Calculated properties

Formula  Symmetry  Functional  Remark  Result
MoNa2OBr5  I4mm, #107  DFT (PBEsol)  not the ground state  unit cell volume 551.3 Å³; number of formula units Z 2
TlY2RbSe4  P-6m2, #187  PET-OMat-S (machine-learned potential)  -  unit cell volume 242.7 Å³; number of formula units Z 1
AuK2Sb  P63/mmc, #194  r2SCAN+rVV10  -  unit cell volume (8 atoms) 245.9 Å³; volume per atom 30.74 Å³
AuSi2  I4/mmm, #139  SevenNet-0 (machine-learned potential)  doubtful: it relaxed to a cell whose proportions differ from the given one's by over 8%  unit cell volume 101.2 Å³; number of formula units Z 2
C10H12As2  P-1, #2  r2SCAN+D3(BJ)  -  unit cell volume (48 atoms) 510.2 Å³
InBa2O3F  P4/nmm, #129  r2SCAN meta-GGA  -  unit cell volume 243.0 Å³; number of atoms in the cell 14
CuPdSc2  P4/mmm, #123  AM05  -  unit cell volume (Z = 1) 68.31 Å³
Nb3W2Mo3  Immm  r2SCAN meta-GGA  -  unit cell volume 263.7 Å³; number of atoms in the cell 16; volume per atom 16.48 Å³